DFT results

Q: What does r2SCAN+U give for Mn1 O9 Se3 (Cc, #9) (remark: without LO-TO splitting)?
A: The highest zone-center phonon is 986 cm⁻¹.

Task: estimate the DFT (PBEsol) result for the (1 0 0) face of Co1 La3 (Pnma, #62) (10.4 Å thick film).
Answer: density of states within about 0.2 eV of the Fermi level 1.304 states/eV per atom

Task: estimate the DFT (r2SCAN) result for La1 Mn1 Ni2 (R-3m, #166).
Answer: volume 16 Å³ per atom

Q: What does rVV10 give for Ge2 S1 Se1 (Pmc21, #26)?
A: The highest zone-centre vibration of the computed cell is 282.1 cm⁻¹ and the energy of mixing from GeSe and GeS in the Pnma structure is 6.856 meV/atom.

Q: What does DFT (r2SCAN) give for Pb8 Te1 (R-3m, #166)?
A: The magnetic moment is 0.0 μB per atom.

Task: estimate the DFT (r2SCAN) result for Ge1 Pr1 Sc1 (I4/mmm, #139).
Answer: electrons per atom (filled shells, Pr 5d) 2.2, band centre from the Fermi level (filled shells, Pr 5d) -1.58 eV, electrons per atom (filled shells, Sc 3d) 1.7, band centre from the Fermi level (filled shells, Sc 3d) -1.46 eV, electrons per atom (filled shells, Ge 4s) 1.4 and band centre from the Fermi level (filled shells, Ge 4s) -8.24 eV

Q: What does rVV10 give for C12H16NiO2Se8 (P-1, #2)?
A: The volume is 13 Å³ per atom.

Task: estimate the r2SCAN+rVV10 result for K1 Pd2 Sb2 (C2/m, #12).
Answer: plasma frequency 4.17 eV, rms Fermi velocity 6.84 ×10⁵ m/s, resistivity times mean free path 19.8 ×10⁻¹⁶ Ω m², lowest plasma frequency 3.96 eV, highest plasma frequency 4.39 eV and resistivity times mean free path along best axis 17.1 ×10⁻¹⁶ Ω m²

Q: What does DFT (r2SCAN) give for Ba1 F6 Hg1 (R-3m, #166)?
A: The electron density of states mass is 14 m_e, the effective density of conduction states at 300 K is 1.4e+21 per cm³, the distance to the next conduction band of its spin is 0.00 eV, the hole mass is 4.7 m_e, the hole density of states mass is 18 m_e and the effective density of valence states at 300 K is 2e+21 per cm³.

Q: What does r2SCAN+rVV10 give for Ba2 N1 Rh1 Zn1 (P21/m, #11)?
A: The nearest neighbours (Rh–N) is 1.91 Å, the nearest neighbours (Rh–Zn) is 2.43 Å and the nearest neighbours (Ba–N) is 2.70 Å.

Q: What does DFT (r2SCAN) give for C1 Sc2 Zn1 (P4/nmm, #129)?
A: The bulk modulus is 104 GPa.

Q: What does r2SCAN-L give for neutral W_Zr (site 3 of 3) in Al2 C4 W3 Zr3 (P3m1, #156) (48-atom cell, chemical potentials of the pure elements) (remark: doubtful: it includes the strain energy of another functional's geometry)?
A: The formation energy is 2.8 eV.